Calculated properties

| Compound | Symmetry | Method | Remark | Result |
|---|---|---|---|---|
| Pt4Cu3CaO12 | No. 204 | PBE | - | cell volume V (Z = 2) 438.7 Å³ |
| AlCu | R-3m | rVV10 | - | cell volume V (hexagonal axes, 6 atoms) 83.10 Å³ |
| SnCdAu2S4 | No. 121 | HSE06 | - | cell volume V (16 atoms) 387.0 Å³ |
| AgBiS2 | R-3m | r²SCAN | - | cell volume V (hexagonal axes, 12 atoms) 267.0 Å³ |
| GaIr2Sr2Si | No. 99 | vdW-DF-cx | - | cell volume V 133.8 Å³; number of formula units Z 1 |
| α-AuTi | - | MACE-MPA-0 (a learned potential that was trained on PBE), at its own relaxed structure and not DFT's | - | cell volume V 67.36 Å³; number of atoms in the cell 4; volume per atom 16.84 Å³ |
| CsRbLi4P2 | Pmm2 | HSE06 | - | cell volume V 193.4 Å³; number of formula units Z 1 |
| ZrSiTe | P4/nmm | optB88-vdW | - | cell volume V 139.1 Å³; number of atoms in the cell 6 |
| SnLa5Si2 | No. 140 | r²SCAN | - | cell volume V (Z = 4) 974.1 Å³ |
| Pb2Nb2O15Se4 | No. 15 | rev-vdW-DF2 | - | cell volume V 1446 Å³; number of atoms in the cell 92 |
| BiSbSe2Te | R3m | LDA | - | cell volume V (hexagonal axes, 15 atoms) 427.4 Å³; volume per atom 28.50 Å³ |
| AlPtTi | No. 194 | r²SCAN | - | cell volume V 187.1 Å³; number of atoms in the cell 12; volume per atom 15.59 Å³ |
| Cu4RhMg | No. 65 | PBE | - | cell volume V 157.7 Å³; number of formula units Z 2; volume per atom 13.14 Å³ |
| lithium auride (LiAu) | No. 216 | HSE06 | - | cell volume V (8 atoms) 206.4 Å³ |
| Pt4NiPd3Au4Ga4 | I4mm | PBEsol | - | cell volume V (Z = 2) 473.8 Å³ |
| Li2MgSiSTe3 | No. 8 | HSE06 | - | cell volume V 435.3 Å³; number of formula units Z 2 |
| Nb3Co2Si | Fd-3m | r²SCAN | - | cell volume V 1383 Å³; number of formula units Z 16; volume per atom 14.41 Å³ |
| Ti4MoGeSi2 | Cmcm | r²SCAN | - | cell volume V 478.6 Å³; number of atoms in the cell 32 |
| MnFr4Cl6 | No. 167 | r2SCAN+U+rVV10 | - | cell volume V (hexagonal axes) 2396 Å³; number of formula units Z 6 |
| Zr2CTe | No. 194 | r²SCAN | - | cell volume V 145.9 Å³; number of formula units Z 2 |
| SnCuS3 | No. 148 | r2SCAN+D3(BJ) | - | cell volume V (hexagonal axes, Z = 6) 621.8 Å³ |
| Al2Mn | No. 123 | LDA | doubtful | cell volume V 44.76 Å³; number of formula units Z 1 |
| TaTlF6 | No. 166 | PET-MAD-S 1.6 (machine-learned potential) | - | cell volume V (hexagonal axes) 417.6 Å³; number of atoms in the cell 24 |
| GaAu2Sc3 | No. 123 | r²SCAN | - | cell volume V 115.0 Å³; number of atoms in the cell 6 |